{"compound": "a-Ge–As–Se (16 at.% Ge, 17 at.% As and 67 at.% Se)", "method": "r2SCAN with HSE06's shift", "remark": "a learned potential made the glass", "refractive index at 1550 nm": 2.602}
{"compound": "amorphous Ge26Si14Te60", "method": "r2SCAN with HSE06's shift", "remark": "a learned potential made the glass", "refractive index at 1550 nm": 3.853}
{"compound": "a-In–As–Se (7 at.% In, 36 at.% As and 57 at.% Se)", "method": "r2SCAN with HSE06's shift", "remark": "a learned potential made the glass", "refractive index at 1550 nm": 2.874}
{"compound": "a-GeTe (atomic ratio Ge:Te = 25:75)", "method": "r2SCAN with HSE06's shift", "remark": "a learned potential made the glass", "refractive index at 1550 nm": 4.587}
{"compound": "a-Ge–Te–Se (33 at.% Ge, 31 at.% Te and 36 at.% Se)", "method": "r2SCAN with HSE06's shift", "remark": "a learned potential made the glass", "refractive index at 1550 nm": 3.157}
{"compound": "a-Si–Te (48 at.% Si and 52 at.% Te)", "method": "r2SCAN with HSE06's shift", "remark": "a learned potential made the glass", "refractive index at 1550 nm": 3.128}
{"compound": "a-Ge–Si–Te (20 at.% Ge, 22 at.% Si and 58 at.% Te)", "method": "r2SCAN with HSE06's shift", "remark": "a learned potential made the glass", "refractive index at 1550 nm": 3.634}
{"compound": "amorphous Sb30Ge11Se59", "method": "r2SCAN with HSE06's shift", "remark": "a learned potential made the glass", "refractive index at 1550 nm": 3.080}